{"compound": "Ir2Si", "space_group": "Fm-3m", "method": "DFT-LDA", "volume of the conventional unit cell [Å³]": 172.3, "number of atoms in the cell": 12}
{"compound": "BeTe", "space_group": "P42/mnm", "method": "SevenNet-0 (machine-learned potential)", "volume of the conventional unit cell (Z = 4) [Å³]": 190.7}
{"compound": "ZrSiO4", "space_group": "I-4m2", "method": "PET-OMat-S (machine-learned potential)", "volume of the conventional unit cell [Å³]": 140.3, "number of atoms in the cell": 12, "volume per atom [Å³]": 11.69}
{"compound": "rock-salt ZnTe", "space_group": "Fm-3m", "method": "PET-OMat-S (machine-learned potential)", "volume of the conventional unit cell (Z = 4) [Å³]": 193.5}
{"compound": "Pb2Bi2SiO12P2", "space_group": "I212121", "method": "r2SCAN+rVV10", "volume of the conventional unit cell [Å³]": 1105, "number of atoms in the cell": 76, "volume per atom [Å³]": 14.54}
{"compound": "Cs2Cu3O2Br", "space_group": "P-3m1", "method": "r2SCAN+rVV10", "volume of the conventional unit cell [Å³]": 434.4, "number of atoms in the cell": 16}
{"compound": "TaTi5SiC3", "space_group": "P3m1", "method": "GGA-PBEsol", "volume of the conventional unit cell (10 atoms) [Å³]": 131.8}
{"compound": "TiS2", "space_group": "P-3m1", "method": "r²SCAN", "volume of the conventional unit cell (Z = 1) [Å³]": 60.60}
{"compound": "TiPtSe4", "space_group": "P-3m1", "method": "r2SCAN+D3(BJ)", "volume of the conventional unit cell [Å³]": 130.6, "number of atoms in the cell": 6}
{"compound": "HfTi2GeO8", "space_group": "P2/m", "method": "GGA-PBEsol", "volume of the conventional unit cell [Å³]": 127.4, "number of atoms in the cell": 12}
{"compound": "IrCa3O6", "space_group": "P21/c", "method": "HSE", "volume of the conventional unit cell [Å³]": 255.2, "number of atoms in the cell": 20}
{"compound": "Fe6VNb", "space_group": "P-6m2", "method": "MACE-MPA-0 (machine-learned potential)", "volume of the conventional unit cell [Å³]": 98.61, "number of formula units Z": 1}
{"compound": "Ga4Te3Se", "space_group": "P3m1", "method": "PBE+D3(BJ)", "volume of the conventional unit cell [Å³]": 229.1, "number of formula units Z": 1}
{"compound": "MoNbSe3S", "space_group": "P3m1", "method": "PBE+D3(BJ)", "volume of the conventional unit cell (Z = 1) [Å³]": 118.4}
{"compound": "NaZnAs", "space_group": "P-6m2", "method": "r2SCAN+rVV10", "volume of the conventional unit cell [Å³]": 66.48, "number of atoms in the cell": 3}
{"compound": "TiSi", "space_group": "Cmmm", "method": "r²SCAN", "volume of the conventional unit cell (4 atoms) [Å³]": 57.72, "volume per atom [Å³]": 14.43}
{"compound": "CdI2-type GeI2", "method": "vdW-DF2", "volume of the conventional unit cell [Å³]": 122.5, "number of formula units Z": 1}
{"compound": "TiCa2GeO6", "space_group": "P21/m", "method": "r²SCAN", "volume of the conventional unit cell [Å³]": 215.0, "number of formula units Z": 2, "volume per atom [Å³]": 10.75}
{"compound": "Ag2NbS8P2", "space_group": "Pnma", "method": "BEEF-vdW", "volume of the conventional unit cell [Å³]": 2360, "number of formula units Z": 8}
{"compound": "PdRaBaO3", "space_group": "C2/c", "method": "HISS", "volume of the conventional unit cell (24 atoms) [Å³]": 429.1}
{"compound": "In2AuSc", "space_group": "I4/mmm", "method": "r²SCAN", "volume of the conventional unit cell (Z = 4) [Å³]": 336.0, "volume per atom [Å³]": 21.00}
{"compound": "Zn2Mg4GeO8", "space_group": "I4/mmm", "method": "rigid-ion Morse (force field)", "volume of the conventional unit cell (30 atoms) [Å³]": 300.0, "volume per atom [Å³]": 10.00}
{"compound": "H2CdSiO4", "space_group": "Pm", "method": "MACE-MPA-0 (machine-learned potential)", "volume of the conventional unit cell [Å³]": 68.94, "number of formula units Z": 1, "volume per atom [Å³]": 8.617}
{"compound": "eta-Sn4Au", "space_group": "Ccce", "method": "r²SCAN", "volume of the conventional unit cell (Z = 4) [Å³]": 510.1}